Simulation summary

NaHF2 [Pnnm] (at 300 K) was studied in r2SCAN, where its phonon frequency at which cumulative κ_lat reaches 50% of the total equals 82 1/cm and its phonon frequency at which cumulative κ_lat reaches 90% of the total equals 167 1/cm.
Within r2SCAN, cubic MnGe (manganese monogermanide) [P213] (at 300 K) is found to have a phonon frequency at which cumulative κ_lat reaches 50% of the total of 55 1/cm and a phonon frequency at which cumulative κ_lat reaches 90% of the total of 133 1/cm.
Cu3NbTe2S2 [Cmm2] (at 300 K) was studied in r2SCAN, where its phonon frequency at which cumulative κ_lat reaches 50% of the total equals 41 1/cm and its phonon frequency at which cumulative κ_lat reaches 90% of the total equals 63 1/cm.
Within r2SCAN+U, monoclinic Mn1 O6 Pd1 Y2 [P21/c] (at 300 K) is found to have a phonon frequency at which cumulative κ_lat reaches 50% of the total of 63 1/cm and a phonon frequency at which cumulative κ_lat reaches 90% of the total of 188 1/cm.
orthorhombic Co1 Mg1 O4 Si1 [Pnma] (at 600 K) was studied in r2SCAN+U, where its phonon frequency at which cumulative κ_lat reaches 50% of the total equals 86 1/cm and its phonon frequency at which cumulative κ_lat reaches 90% of the total equals 268 1/cm.
Within r2SCAN+U, β-ferrous sulfate (at 300 K) is found to have a phonon frequency at which cumulative κ_lat reaches 50% of the total of 69 1/cm and a phonon frequency at which cumulative κ_lat reaches 90% of the total of 190 1/cm.
trigonal Al1 Ba1 F6 In1 [P3m1] (at 300 K) was studied in r2SCAN, where its phonon frequency at which cumulative κ_lat reaches 50% of the total equals 66 1/cm and its phonon frequency at which cumulative κ_lat reaches 90% of the total equals 397 1/cm.
B-type aluminum metaphosphate (at 300 K) was studied in r2SCAN, where its phonon frequency at which cumulative κ_lat reaches 50% of the total equals 69 1/cm and its phonon frequency at which cumulative κ_lat reaches 90% of the total equals 277 1/cm.
Within r2SCAN, MgV2O6 [C2/m] (at 300 K) is found to have a phonon frequency at which cumulative κ_lat reaches 50% of the total of 112 1/cm and a phonon frequency at which cumulative κ_lat reaches 90% of the total of 627 1/cm.
Within r2SCAN, rhombohedral O6 Rh1 Sr3 Tb1 [R-3c] (at 600 K) is found to have a phonon frequency at which cumulative κ_lat reaches 50% of the total of 66 1/cm and a phonon frequency at which cumulative κ_lat reaches 90% of the total of 178 1/cm.
Within r2SCAN, triclinic Al1 Cu2 In1 S2 Se2 [P1] (at 300 K) is found to have a phonon frequency at which cumulative κ_lat reaches 50% of the total of 31 1/cm and a phonon frequency at which cumulative κ_lat reaches 90% of the total of 54 1/cm.
Within r2SCAN, orthorhombic Al1 Mn1 S4 Zn1 [Imma] (at 300 K) is found to have a phonon frequency at which cumulative κ_lat reaches 50% of the total of 60 1/cm and a phonon frequency at which cumulative κ_lat reaches 90% of the total of 155 1/cm.
tetragonal Co1 Ga3 [P42/mnm] (at 300 K) was studied in r2SCAN, where its phonon frequency at which cumulative κ_lat reaches 50% of the total equals 54 1/cm and its phonon frequency at which cumulative κ_lat reaches 90% of the total equals 221 1/cm.
Within r2SCAN, monoclinic Cu2 S3 Sr2 [C2/m] (at 300 K) is found to have a phonon frequency at which cumulative κ_lat reaches 50% of the total of 46 1/cm and a phonon frequency at which cumulative κ_lat reaches 90% of the total of 100 1/cm.
monoclinic AgInW2O8 (silver indium tungstate) [P2/c] (at 600 K) was studied in r2SCAN, where its phonon frequency at which cumulative κ_lat reaches 50% of the total equals 54 1/cm and its phonon frequency at which cumulative κ_lat reaches 90% of the total equals 404 1/cm.
orthorhombic Ni1 O4 Pt1 [Cmmm] (at 300 K) was studied in r2SCAN+U, where its phonon frequency at which cumulative κ_lat reaches 50% of the total equals 105 1/cm and its phonon frequency at which cumulative κ_lat reaches 90% of the total equals 206 1/cm.